Simulation summary

| compound | symmetry | functional | result |
|---|---|---|---|
| PNH3Br3 | P-1, no. 2 | r²SCAN+D4 | unit cell volume 320.3 Å³; number of formula units Z 2 |
| CrPt | P4/mmm, no. 123 | mBEEF | unit cell volume 27.56 Å³; number of formula units Z 1 |
| rutile SnO2 | P42/mnm | PBE+D3 | unit cell volume 74.78 Å³; number of atoms in the cell 6; volume per atom 12.46 Å³ |
| Ca2ZnCdO4 | P-42m, no. 111 | MACE-MPA-0 (machine-learned potential) | unit cell volume 130.0 Å³; number of formula units Z 1; volume per atom 16.25 Å³ |
| V3MnFe2 | P4/mmm, no. 123 | r2SCAN | unit cell volume 78.78 Å³; number of formula units Z 1 |
| Ta2NbPt | P4_2/mmc, no. 131 | r2SCAN | unit cell volume 137.8 Å³; number of atoms in the cell 8 |
| Er2CoGe2 | C2/m, no. 12 | r2SCAN | unit cell volume 381.2 Å³; number of atoms in the cell 20 |
| SnBiSbS4 | R3m, no. 160 | LDA | unit cell volume (hexagonal axes, Z = 3) 492.0 Å³ |
| RuTe2 | Pa-3, no. 205 | r2SCAN | unit cell volume 267.1 Å³; number of formula units Z 4; volume per atom 22.25 Å³ |
| TiZrCN | P4/mmm, no. 123 | r2SCAN | unit cell volume 45.58 Å³; number of atoms in the cell 4; volume per atom 11.39 Å³ |
| Na2Ir(OH)6 | P-1, no. 2 | r²SCAN+rVV10 | unit cell volume (Z = 1) 129.3 Å³ |
| defect chalcopyrite HgIn2Se4 | - | r2SCAN | unit cell volume 412.3 Å³; number of atoms in the cell 14 |
| BaSr5Au4Zn4As8 | C2/m, no. 12 | PET-MAD-S 1.6+D3(BJ) (machine-learned potential) | unit cell volume (44 atoms) 1050 Å³ |
| NiPdSi2O8 | Imm2 | PBEsol | unit cell volume 208.9 Å³; number of formula units Z 2; volume per atom 8.705 Å³ |
| Ta2Sn | I4/mmm, no. 139 | LDA | unit cell volume 109.0 Å³; number of formula units Z 2 |
| cubic perovskite SrFeO3 | Pm-3m | r2SCAN | unit cell volume 56.36 Å³; number of atoms in the cell 5 |